[r²SCAN] OsFeSrO6 in #149: volume = 13.1 Å³/atom